formula; symmetry; method; result
Cu2GeS2Te2Zn; P1; PBEsol; unit cell volume (Z = 1) 176.2 Å³
Co8Nb; Immm; MACE-MPA-0 (machine-learned potential); "unit cell volume (Z = 2) 209.2 Å³; volume per atom 11.62 Å³"
HfSiSe; P4/nmm; r2SCAN; unit cell volume (Z = 2) 115.6 Å³
Rb2TiBr6 (rubidium hexabromotitanate(IV)); I4/m; r2SCAN; unit cell volume (18 atoms) 589.0 Å³